Computed values

crystal; space group; system; method; atomic volume [Å^3/atom]
TiPtNi₂Si₄; Pm; -3% uniaxial strain along [001]; WC; 14
Ba2MgAg6Ga; R-3m; -; r2SCAN meta-GGA; 26
TaCuAl; Imma; -; DFT (PBEsol); 14
CrCoRh₄Ga₂; P4/mmm; -; r2SCAN meta-GGA; 13